First-principles data

According to r²SCAN, IrFeTi<sub>2</sub>Sb<sub>2</sub> (space group #160) has an energy above hull of 34 meV/atom, a cohesive energy of 5.00 eV/atom, a states at Fermi level of 0.39 per eV per atom, an unenhanced Sommerfeld coefficient of 5.58 mJ/(mol K²), a density of 8.76 g/cm³ and a formation energy with spin-orbit coupling of -0.616 eV/atom.
According to r²SCAN, PdNb<sub>4</sub> (space group #69) has an energy above hull of 25 meV/atom, a cohesive energy of 6.10 eV/atom, a states at Fermi level of 0.97 per eV per atom, an unenhanced Sommerfeld coefficient of 11.50 mJ/(mol K²) and a density of 9.19 g/cm³.
According to r²SCAN, HfTaFe4 (space group F-43m) has an energy above hull of 12 meV/atom, a cohesive energy of 5.65 eV/atom, a states at Fermi level of 0.57 per eV per atom, an unenhanced Sommerfeld coefficient of 8.10 mJ/(mol K²), a density of 11.59 g/cm³ and a formation energy with spin-orbit coupling of -0.162 eV/atom.
According to r²SCAN, Al<sub>2</sub>AuCo (space group #123) has an energy above hull of 60 meV/atom, a cohesive energy of 4.25 eV/atom, a states at Fermi level of 0.17 per eV per atom, an unenhanced Sommerfeld coefficient of 1.64 mJ/(mol K²), a density of 9.37 g/cm³ and a formation energy with spin-orbit coupling of -0.428 eV/atom.
At the r²SCAN level, Zn<sub>2</sub>Cu<sub>2</sub>Ni<sub>3</sub> (space group #12) shows an energy above hull of 53 meV/atom, a cohesive energy of 3.62 eV/atom, a states at Fermi level of 0.59 per eV per atom, an unenhanced Sommerfeld coefficient of 9.73 mJ/(mol K²) and a density of 9.02 g/cm³.
At the r²SCAN level, CoFeV<sub>6</sub> (space group #123) shows an energy above hull of 55 meV/atom, a cohesive energy of 4.75 eV/atom, a states at Fermi level of 0.53 per eV per atom, an unenhanced Sommerfeld coefficient of 9.92 mJ/(mol K²) and a density of 7.02 g/cm³.
At the r²SCAN level, InPd<sub>3</sub>Sr<sub>2</sub> (space group #194) shows an energy above hull of 45 meV/atom, a cohesive energy of 3.70 eV/atom, a states at Fermi level of 0.49 per eV per atom, an unenhanced Sommerfeld coefficient of 6.90 mJ/(mol K²) and a density of 7.70 g/cm³.
According to r2SCAN+U, Au<sub>2</sub>FeF<sub>8</sub> (space group #14) has an energy above hull of 79 meV/atom, a states at Fermi level of 0.28 per eV per atom, an unenhanced Sommerfeld coefficient of 7.2 mJ/(mol K²), a density of 6.36 g/cm³ and a formation energy with spin-orbit coupling of -1.611 eV/atom.
According to r2SCAN+rVV10, AlLa<sub>3</sub>Se<sub>2</sub> (space group #71) has an energy above hull of 79 meV/atom, a cohesive energy of 5.23 eV/atom, a states at Fermi level of 0.34 per eV per atom, an unenhanced Sommerfeld coefficient of 4.74 mJ/(mol K²) and a density of 5.61 g/cm³.
According to r²SCAN, cubic V-Pd-Al compound V₆PdAl (space group Pm3̄) has an energy above hull of 64 meV/atom, a cohesive energy of 4.64 eV/atom, a states at Fermi level of 1.02 per eV per atom, an unenhanced Sommerfeld coefficient of 19.28 mJ/(mol K²) and a density of 6.60 g/cm³.
At the r²SCAN level, TmAl2 (space group Fd-3m) shows an energy above hull of 0.0 meV/atom, a states at Fermi level of 0.61 per eV per atom, an unenhanced Sommerfeld coefficient of 4.32 mJ/(mol K²) and a density of 6.35 g/cm³. Experimentally, TmAl2 (Fd-3m) has a density of 6.286 g/cm³ (X-ray density).
At the r²SCAN level, PtAuIn (space group Pmc21) shows an energy above hull of 62 meV/atom, a cohesive energy of 4.19 eV/atom, a states at Fermi level of 0.29 per eV per atom, an unenhanced Sommerfeld coefficient of 2.07 mJ/(mol K²), a density of 13.41 g/cm³ and a formation energy with spin-orbit coupling of -0.337 eV/atom.
At the r2SCAN+rVV10 level, BiSc<sub>2</sub>Te (space group #166) shows an energy above hull of 41 meV/atom, a cohesive energy of 4.46 eV/atom, a states at Fermi level of 0.54 per eV per atom, an unenhanced Sommerfeld coefficient of 5.12 mJ/(mol K²), a density of 6.81 g/cm³ and a formation energy with spin-orbit coupling of -1.071 eV/atom.
According to r²SCAN, Ag<sub>3</sub>SeO<sub>3</sub>F<sub>3</sub> (space group #146) has an energy above hull of 86 meV/atom, a cohesive energy of 3.09 eV/atom, a states at Fermi level of 0.05 per eV per atom, an unenhanced Sommerfeld coefficient of 1.1 mJ/(mol K²) and a density of 6.37 g/cm³.
At the r²SCAN level, VMo2B2 (space group P4/mbm) shows an energy above hull of 0.0 meV/atom, a cohesive energy of 6.28 eV/atom, a states at Fermi level of 0.49 per eV per atom, an unenhanced Sommerfeld coefficient of 5.75 mJ/(mol K²) and a density of 8.14 g/cm³.
At the r2SCAN+U+rVV10 level, MnNaCl<sub>5</sub> (space group #15) shows an energy above hull of 74 meV/atom, a states at Fermi level of 0.25 per eV per atom, an unenhanced Sommerfeld coefficient of 4.20 mJ/(mol K²) and a density of 2.65 g/cm³.